First-principles data

At the DFT (r2SCAN) level, InGa2Al2P5 [I-4m2] shows a density ρ of 3.600 g/cm³, a mean nearest-neighbour distance of 2.387 Å, a cell length a of 3.920 Å, a c-axis lattice parameter of 27.80 Å and a ⟨dNN⟩ (P site, 4-fold coordination) of 2.404 Å.